Compound, Space group, Functional, Remark, Excess enthalpy over a mechanical mixture of P4/mmm Rh3ZnGa2 and P4/mmm Rh3AgGa2 [meV per atom]
Rh6ZnAgGa4, I4/mmm, optB86b-vdW, doubtful: it includes the strain energy of another functional's geometry, 13.21